First-principles data

When electrons in T-yttrium niobate is calculated with r²SCAN with spin–orbit coupling, the Seebeck coefficient at 300 K (doping 1e+18 per cm³) is -735 μV/K, the Seebeck coefficient at 300 K (doping 1e+19 per cm³) is -536 μV/K, the Seebeck coefficient at 300 K (doping 1e+20 per cm³) is -338 μV/K and the Seebeck coefficient at 300 K (doping 1e+21 per cm³) is -144 μV/K. When electrons in ordered Mg0.5Zn0.5Se (Pmn2_1, orthorhombic) is calculated with HSE06 with spin–orbit coupling, the Seebeck coefficient at 300 K (doping 1e+18 per cm³) is -271 μV/K, the Seebeck coefficient at 300 K (doping 1e+19 per cm³) is -105 μV/K and the Seebeck coefficient at 300 K (doping 1e+20 per cm³) is -27 μV/K. We ran r²SCAN with spin–orbit coupling on electrons in calcium peroxide (Immm, orthorhombic) and found that its Seebeck coefficient at 300 K (doping 1e+18 per cm³) is -570 μV/K, its Seebeck coefficient at 300 K (doping 1e+19 per cm³) is -372 μV/K, its Seebeck coefficient at 300 K (doping 1e+20 per cm³) is -187 μV/K and its Seebeck coefficient at 300 K (doping 1e+21 per cm³) is -65 μV/K. When electrons in MgSr4Si2N6 (Fddd, orthorhombic) is calculated with HSE06 with spin–orbit coupling, the Seebeck coefficient at 300 K (doping 1e+18 per cm³) is -365 μV/K, the Seebeck coefficient at 300 K (doping 1e+19 per cm³) is -179 μV/K, the Seebeck coefficient at 300 K (doping 1e+20 per cm³) is -53 μV/K and the Seebeck coefficient at 300 K (doping 1e+21 per cm³) is -36 μV/K. When electrons in ordered AgTe0.5S1.5 (Cc, monoclinic) is calculated with r²SCAN with spin–orbit coupling, the Seebeck coefficient at 300 K (doping 1e+18 per cm³) is -550 μV/K, the Seebeck coefficient at 300 K (doping 1e+19 per cm³) is -355 μV/K, the Seebeck coefficient at 300 K (doping 1e+20 per cm³) is -178 μV/K and the Seebeck coefficient at 300 K (doping 1e+21 per cm³) is -51 μV/K. We ran HSE06 with spin–orbit coupling on holes in barium selenite (P2_1/m, monoclinic) and found that its Seebeck coefficient at 300 K (doping 1e+18 per cm³) is 651 μV/K, its Seebeck coefficient at 300 K (doping 1e+19 per cm³) is 453 μV/K, its Seebeck coefficient at 300 K (doping 1e+20 per cm³) is 258 μV/K and its Seebeck coefficient at 300 K (doping 1e+21 per cm³) is 89 μV/K. We ran r²SCAN with spin–orbit coupling on electrons in Zn2SrAs2 (P-3m1, trigonal) (remark: The undoped crystal's own electrons and holes change the coefficient by 10 μV/K or more up to 10¹⁸ per cm³ at 900 K, and the second set's often at heavier doping and lower temperature too. Those values hang on the gap, and on giving electrons and holes the same relaxation time. r2SCAN usually makes a gap too narrow. HSE06 gives these bands a gap of 1.05 eV) and found that its Seebeck coefficient at 300 K (doping 1e+18 per cm³) is -400 μV/K, its Seebeck coefficient at 300 K (doping 1e+19 per cm³) is -204 μV/K, its Seebeck coefficient at 300 K (doping 1e+20 per cm³) is -45 μV/K and its Seebeck coefficient at 300 K (doping 1e+21 per cm³) is -31 μV/K. When holes in calcium hydrogen difluoride (Fddd, orthorhombic) is calculated with r²SCAN with spin–orbit coupling (remark: The holes are so heavy that they may hop rather than move in bands, which the calculation assumes), the Seebeck coefficient at 300 K (doping 1e+18 per cm³) is 733 μV/K, the Seebeck coefficient at 300 K (doping 1e+19 per cm³) is 535 μV/K, the Seebeck coefficient at 300 K (doping 1e+20 per cm³) is 340 μV/K and the Seebeck coefficient at 300 K (doping 1e+21 per cm³) is 171 μV/K. We ran r²SCAN with spin–orbit coupling on holes in Ba2LaAg5Se6 (C2/m) and found that its Seebeck coefficient at 300 K (doping 1e+18 per cm³) is 475 μV/K, its Seebeck coefficient at 300 K (doping 1e+19 per cm³) is 281 μV/K, its Seebeck coefficient at 300 K (doping 1e+20 per cm³) is 117 μV/K and its Seebeck coefficient at 300 K (doping 1e+21 per cm³) is 38 μV/K. When holes in MgSnN2 (Pna21) is calculated with HSE06 with spin–orbit coupling, the Seebeck coefficient at 300 K (doping 1e+18 per cm³) is 529 μV/K, the Seebeck coefficient at 300 K (doping 1e+19 per cm³) is 334 μV/K, the Seebeck coefficient at 300 K (doping 1e+20 per cm³) is 163 μV/K and the Seebeck coefficient at 300 K (doping 1e+21 per cm³) is 85 μV/K. When electrons in TiGeO4 (I-4m2, tetragonal) is calculated with r²SCAN with spin–orbit coupling, the Seebeck coefficient at 300 K (doping 1e+18 per cm³) is -615 μV/K, the Seebeck coefficient at 300 K (doping 1e+19 per cm³) is -417 μV/K, the Seebeck coefficient at 300 K (doping 1e+20 per cm³) is -220 μV/K and the Seebeck coefficient at 300 K (doping 1e+21 per cm³) is -48 μV/K. We ran HSE06 with spin–orbit coupling on electrons in MgSi2B12 (Pnma) and found that its Seebeck coefficient at 300 K (doping 1e+18 per cm³) is -512 μV/K, its Seebeck coefficient at 300 K (doping 1e+19 per cm³) is -316 μV/K, its Seebeck coefficient at 300 K (doping 1e+20 per cm³) is -139 μV/K and its Seebeck coefficient at 300 K (doping 1e+21 per cm³) is -36 μV/K. We ran r²SCAN with spin–orbit coupling on holes in RhBi2AgO6 (R3, rhombohedral) (remark: The undoped crystal's own electrons and holes change the coefficient by 10 μV/K or more up to 10¹⁹ per cm³ at 300 K, up to 10²⁰ at 600 K and up to 10²¹ at 900 K, and the second set's often at heavier doping and lower temperature too. Those values, of which some even have their sign reversed, hang on the gap, and on giving electrons and holes the same relaxation time. r2SCAN usually makes a gap too narrow. HSE06 gives these bands a gap of 0.86 eV) and found that its Seebeck coefficient at 300 K (doping 1e+18 per cm³) is 53 μV/K, its Seebeck coefficient at 300 K (doping 1e+19 per cm³) is 431 μV/K, its Seebeck coefficient at 300 K (doping 1e+20 per cm³) is 273 μV/K and its Seebeck coefficient at 300 K (doping 1e+21 per cm³) is 112 μV/K. We ran HSE06 with spin–orbit coupling on electrons in Ca3(AsO4)2 (R-3m) and found that its Seebeck coefficient at 300 K (doping 1e+18 per cm³) is -384 μV/K, its Seebeck coefficient at 300 K (doping 1e+19 per cm³) is -194 μV/K and its Seebeck coefficient at 300 K (doping 1e+20 per cm³) is -60 μV/K. We ran r²SCAN with spin–orbit coupling on holes in SmRbO2 (R-3m, rhombohedral) and found that its Seebeck coefficient at 300 K (doping 1e+18 per cm³) is 776 μV/K, its Seebeck coefficient at 300 K (doping 1e+19 per cm³) is 579 μV/K, its Seebeck coefficient at 300 K (doping 1e+20 per cm³) is 387 μV/K and its Seebeck coefficient at 300 K (doping 1e+21 per cm³) is 215 μV/K. We ran r²SCAN with spin–orbit coupling on holes in Ga7Ni3 (Im-3m, cubic) (remark: The undoped crystal's own electrons and holes change the coefficient by 10 μV/K or more up to 10²¹ per cm³ at 300 K, up to 10²¹ at 600 K and up to 10²¹ at 900 K, and the second set's often at heavier doping and lower temperature too. Those values, of which some even have their sign reversed, hang on the overlap, and on giving electrons and holes the same relaxation time. HSE06 gives these bands no gap) and found that its Seebeck coefficient at 300 K (doping 1e+18 per cm³) is -4 μV/K, its Seebeck coefficient at 300 K (doping 1e+19 per cm³) is -4 μV/K, its Seebeck coefficient at 300 K (doping 1e+20 per cm³) is -3 μV/K and its Seebeck coefficient at 300 K (doping 1e+21 per cm³) is -6 μV/K. When electrons in beryllium diphosphide (P2_1/c, monoclinic) is calculated with r²SCAN with spin–orbit coupling, the Seebeck coefficient at 300 K (doping 1e+18 per cm³) is -512 μV/K, the Seebeck coefficient at 300 K (doping 1e+19 per cm³) is -316 μV/K, the Seebeck coefficient at 300 K (doping 1e+20 per cm³) is -137 μV/K and the Seebeck coefficient at 300 K (doping 1e+21 per cm³) is -40 μV/K. We ran HSE06 with spin–orbit coupling on holes in 3R-ScAgO2 and found that its Seebeck coefficient at 300 K (doping 1e+18 per cm³) is 681 μV/K, its Seebeck coefficient at 300 K (doping 1e+19 per cm³) is 483 μV/K, its Seebeck coefficient at 300 K (doping 1e+20 per cm³) is 290 μV/K and its Seebeck coefficient at 300 K (doping 1e+21 per cm³) is 130 μV/K. We ran r²SCAN with spin–orbit coupling on electrons in cubic cesium tin trichloride (remark: The undoped crystal's own electrons and holes change the coefficient by 10 μV/K or more up to 10¹⁸ per cm³ at 900 K, and the second set's often at heavier doping and lower temperature too. Those values hang on the gap, and on giving electrons and holes the same relaxation time. r2SCAN usually makes a gap too narrow. HSE06 gives these bands a gap of 0.81 eV) and found that its Seebeck coefficient at 300 K (doping 1e+18 per cm³) is -256 μV/K, its Seebeck coefficient at 300 K (doping 1e+19 per cm³) is -113 μV/K and its Seebeck coefficient at 300 K (doping 1e+20 per cm³) is -54 μV/K. When holes in dysprosium oxytelluride (I4/mmm, tetragonal) is calculated with HSE, the Seebeck coefficient at 300 K (doping 1e+18 per cm³) is 612 μV/K, the Seebeck coefficient at 300 K (doping 1e+19 per cm³) is 414 μV/K, the Seebeck coefficient at 300 K (doping 1e+20 per cm³) is 219 μV/K and the Seebeck coefficient at 300 K (doping 1e+21 per cm³) is 53 μV/K. When electrons in C6H15NO8 (P21) is calculated with r²SCAN with spin–orbit coupling (remark: The electrons are so heavy that they may hop rather than move in bands, which the calculation assumes), the Seebeck coefficient at 300 K (doping 1e+18 per cm³) is -722 μV/K, the Seebeck coefficient at 300 K (doping 1e+19 per cm³) is -523 μV/K, the Seebeck coefficient at 300 K (doping 1e+20 per cm³) is -325 μV/K and the Seebeck coefficient at 300 K (doping 1e+21 per cm³) is -125 μV/K. When holes in NbCu3O4 (I-42m, tetragonal) is calculated with r²SCAN with spin–orbit coupling (remark: The undoped crystal's own electrons and holes change the coefficient by 10 μV/K or more up to 10²¹ per cm³ at 300 K, up to 10²¹ at 600 K and up to 10²¹ at 900 K, and the second set's often at heavier doping and lower temperature too. Those values, of which some even have their sign reversed, hang on the overlap, and on giving electrons and holes the same relaxation time. r2SCAN can close a real gap. HSE06 gives these bands a gap of 1.35 eV), the Seebeck coefficient at 300 K (doping 1e+18 per cm³) is -38 μV/K, the Seebeck coefficient at 300 K (doping 1e+19 per cm³) is -33 μV/K, the Seebeck coefficient at 300 K (doping 1e+20 per cm³) is 33 μV/K and the Seebeck coefficient at 300 K (doping 1e+21 per cm³) is 135 μV/K. When electrons in SnBa2S4 (P2_1/c, monoclinic) is calculated with r²SCAN with spin–orbit coupling, the Seebeck coefficient at 300 K (doping 1e+18 per cm³) is -408 μV/K, the Seebeck coefficient at 300 K (doping 1e+19 per cm³) is -218 μV/K and the Seebeck coefficient at 300 K (doping 1e+20 per cm³) is -77 μV/K. When electrons in zirconium tritelluride (P2_1/m, monoclinic) is calculated with r²SCAN with spin–orbit coupling (remark: The undoped crystal's own electrons and holes change the coefficient by 10 μV/K or more up to 10²¹ per cm³ at 300 K, up to 10²¹ at 600 K and up to 10²¹ at 900 K, and the second set's often at heavier doping and lower temperature too. Those values hang on the overlap, and on giving electrons and holes the same relaxation time. r2SCAN can close a real gap. HSE06 gives these bands no gap), the Seebeck coefficient at 300 K (doping 1e+18 per cm³) is -19 μV/K, the Seebeck coefficient at 300 K (doping 1e+19 per cm³) is -19 μV/K, the Seebeck coefficient at 300 K (doping 1e+20 per cm³) is -18 μV/K and the Seebeck coefficient at 300 K (doping 1e+21 per cm³) is -10 μV/K.